Computed values

Crystal, Space group, System, Functional, Atomic volume [Å^3/atom]
Mg2GeSe4, "Fd-3m, cubic", -, rSCAN, 23.0
ZrPtS3Te, P3m1, -1% biaxial strain in the (0001) plane, r2SCAN+D3(BJ), 22.6
MgGeSe2, "R-3m, rhombohedral", -, PET-OMat-S (machine-learned potential), 22.1
Mo-Rh-Sn compound MoRh6Sn, "P4/mmm, tetragonal", biaxially strained by +2% in the (001) plane, PBEsol, 14.7